Calculated properties

When orthorhombic CaZrO3 is calculated with AMSET without the carriers' screening of phonons (r²SCAN's bands fitted to HSE06's, with spin-orbit coupling), the thermoelectric power from AMSET for 10¹⁹ holes/cm³ at 900 K is 694 μV K⁻¹, the Fröhlich scattering rate for holes in the pristine material at 900 K is 1119.7 per ps, the Fröhlich scattering fraction for holes in the impurity-free crystal at 900 K is 92 % and the p-type power factor anisotropy at 900 K (AMSET, best-axis peak over worst-axis value at the same doping) is 1.6.

We ran AMSET without the carriers' screening of phonons (r²SCAN's bands fitted to HSE06's, with spin-orbit coupling) on Cs1 Cu3 S2 in No. 164 (temperature: 900, bands: hse06, carriers: holes, doping: 19) and found that its thermoelectric power from AMSET for 10¹⁹ holes/cm³ at 900 K is 514 μV K⁻¹, its AMSET-calculated p-type power factor maximized over carrier concentration at 900 K is 6.9 μW/(cm K²), its p-type PF_max (AMSET, best axis, 900 K) is 10.3 μW/(cm K²), its p-type power factor anisotropy at 900 K (AMSET, best-axis peak over worst-axis value at the same doping) is 52.9 and its p-type zT_max at 900 K for an assumed κ_lat is 0.46.

We ran AMSET without the carriers' screening of phonons (r²SCAN's bands fitted to HSE06's, with spin-orbit coupling) on Ir2 S3 Si3 in No. 148 (temperature: 900, bands: hse06, carriers: holes, doping: 19) and found that its thermoelectric power from AMSET for 10¹⁹ holes/cm³ at 900 K is 305 μV K⁻¹, its AMSET-calculated p-type power factor maximized over carrier concentration at 900 K is 11.7 μW/(cm K²), its p-type PF_max (AMSET, best axis, 900 K) is 12.9 μW/(cm K²), its p-type power factor anisotropy at 900 K (AMSET, best-axis peak over worst-axis value at the same doping) is 1.2 and its p-type zT_max at 900 K for an assumed κ_lat is 0.68.

We ran AMSET without the carriers' screening of phonons (r²SCAN's bands fitted to HSE06's, with spin-orbit coupling) on Ag2 Be1 Ge1 Te4 in No. 82 (temperature: 900, bands: hse06, carriers: holes, doping: 19) and found that its thermoelectric power from AMSET for 10¹⁹ holes/cm³ at 900 K is 404 μV K⁻¹.